Simulation summary

## Nb3Rh2B4 (space group Immm), (010) surface
RPBE results
remark: on (010), C next to Rh, O to Nb and Rh
RPBE energy barrier for dissociative chemisorption of CO2(g): 0.45 eV
transition-state energy ETS for dissociative adsorption of CO2 with the RPBE functional: 0.45 eV